Computed values

Q: What does r²SCAN give for AgCrSnSe4 (No. 74) (at T = 300 K)?
A: The 3rd-order/2nd-order force ratio in percent for thermal displacements with classical statistics is 19, the four-phonon percentage of the total scattering rate of heat-carrying phonons is 9 and the wave-like tunneling share of κ_L in percent is 5.

Task: estimate the r2SCAN+U result for NiMnO2F2 (P2/c) (at 300 K).
Answer: 3rd-order/2nd-order force ratio in percent for thermal displacements with classical statistics 15, four-phonon percentage of the total scattering rate of heat-carrying phonons 5 and wave-like tunneling share of κ_L in percent 2

Q: What does r²SCAN give for CuAlZrS4 (No. 74) (at T = 300 K)?
A: The 3rd-order/2nd-order force ratio in percent for thermal displacements with classical statistics is 19, the four-phonon percentage of the total scattering rate of heat-carrying phonons is 11 and the wave-like tunneling share of κ_L in percent is 10.

Q: What does r2SCAN+rVV10 give for Tl2CdSnTe4 (No. 121) (at T = 300 K)?
A: The 3rd-order/2nd-order force ratio in percent for thermal displacements with classical statistics is 22, the four-phonon percentage of the total scattering rate of heat-carrying phonons is 27 and the wave-like tunneling share of κ_L in percent is 18.

Q: What does r²SCAN give for Ca3MoN4 (No. 31) (at T = 600 K)?
A: The 3rd-order/2nd-order force ratio in percent for thermal displacements with classical statistics is 20, the four-phonon percentage of the total scattering rate of heat-carrying phonons is 8 and the wave-like tunneling share of κ_L in percent is 10.

Q: What does r2SCAN+U give for orthorhombic manganese orthovanadate (at T = 300 K)?
A: The 3rd-order/2nd-order force ratio in percent for thermal displacements with classical statistics is 16, the four-phonon percentage of the total scattering rate of heat-carrying phonons is 5 and the wave-like tunneling share of κ_L in percent is 12.

Q: What does r2SCAN+rVV10 give for Pt2S3 (platinum sesquisulfide) (No. 166) (at T = 300 K)?
A: The 3rd-order/2nd-order force ratio in percent for thermal displacements with classical statistics is 15, the four-phonon percentage of the total scattering rate of heat-carrying phonons is 6 and the wave-like tunneling share of κ_L in percent is 1.

Task: estimate the r²SCAN result for Ba2CuHgO4 (Hg1201) (No. 123) (at T = 300 K).
Answer: 3rd-order/2nd-order force ratio in percent for thermal displacements with classical statistics 23, four-phonon percentage of the total scattering rate of heat-carrying phonons 10 and wave-like tunneling share of κ_L in percent 4

Q: What does r²SCAN give for ZnPdGaO4 (No. 12) (at T = 300 K)?
A: The 3rd-order/2nd-order force ratio in percent for thermal displacements with classical statistics is 17, the four-phonon percentage of the total scattering rate of heat-carrying phonons is 3 and the wave-like tunneling share of κ_L in percent is 6.

Task: estimate the r²SCAN result for Sr2GdO4 (Pbam) (at 300 K).
Answer: 3rd-order/2nd-order force ratio in percent for thermal displacements with classical statistics 21, four-phonon percentage of the total scattering rate of heat-carrying phonons 7 and wave-like tunneling share of κ_L in percent 5

Q: What does r2SCAN+U give for infinite-layer SrFeO2 (at T = 600 K)?
A: The 3rd-order/2nd-order force ratio in percent for thermal displacements with classical statistics is 23, the four-phonon percentage of the total scattering rate of heat-carrying phonons is 15 and the wave-like tunneling share of κ_L in percent is 10.

Q: What does r²SCAN give for CdP2 (cadmium diphosphide) (No. 98) (at T = 600 K)?
A: The 3rd-order/2nd-order force ratio in percent for thermal displacements with classical statistics is 22, the four-phonon percentage of the total scattering rate of heat-carrying phonons is 16 and the wave-like tunneling share of κ_L in percent is 5.

Q: What does r²SCAN give for In2Ti2O7 (No. 12) (at T = 300 K)?
A: The 3rd-order/2nd-order force ratio in percent for thermal displacements with classical statistics is 15, the four-phonon percentage of the total scattering rate of heat-carrying phonons is 11 and the wave-like tunneling share of κ_L in percent is 6.

Q: What does r2SCAN+rVV10 give for Ge2Se3 (No. 166) (at T = 600 K)?
A: The 3rd-order/2nd-order force ratio in percent for thermal displacements with classical statistics is 29, the four-phonon percentage of the total scattering rate of heat-carrying phonons is 11 and the wave-like tunneling share of κ_L in percent is 12.

Task: estimate the r2SCAN+U result for double perovskite Ca2CrSbO6 (at T = 600 K).
Answer: 3rd-order/2nd-order force ratio in percent for thermal displacements with classical statistics 21, four-phonon percentage of the total scattering rate of heat-carrying phonons 14 and wave-like tunneling share of κ_L in percent 19

Task: estimate the r2SCAN+rVV10 result for In2S5 (Cc) (at 300 K).
Answer: 3rd-order/2nd-order force ratio in percent for thermal displacements with classical statistics 19, four-phonon percentage of the total scattering rate of heat-carrying phonons 23 and wave-like tunneling share of κ_L in percent 21